r2SCAN+rVV10 predicts that Sb3AsTe6 (#11) has a CBM effective mass of 0.18 m_e.

r2SCAN+U+rVV10 gives K6NiCl8 (Fm-3m) a CBM effective mass of 7.70 m_e.

r2SCAN+U predicts that Cu2GaCrO4 (#164) has a CBM effective mass of 0.64 m_e.

r²SCAN predicts that Na2PbMgO4 (P2/m) has a CBM effective mass of 0.35 m_e.

GLLB-SC gives Ca3N2 (#194) a CBM effective mass of 0.33 m_e.

r2SCAN+U+rVV10 gives Cs3CdMn2Cl9 (#164) a CBM effective mass of 0.38 m_e.

r²SCAN predicts that GdTa3O9 (#12) has a CBM effective mass of 0.82 m_e.

r²SCAN gives CaAl4S7 (#31) a CBM effective mass of 0.82 m_e.

DFT-LDA gives KAl2NbO6 (#146) a CBM effective mass of 1.98 m_e.

r2SCAN+rVV10 gives Sr6Sb2AsP (#14) a CBM effective mass of 0.25 m_e.

r²SCAN gives Na2CaNbF8 (#119) a CBM effective mass of 17.00 m_e.

r²SCAN gives Cu2CdF8 (#97) a CBM effective mass of 4.50 m_e.